Calculated properties

* (1 0 1)-oriented LaIrSiN surface (P4/nmm, no. 129), top layer La, then Ir: r²SCAN surface energy 1.8 J/m²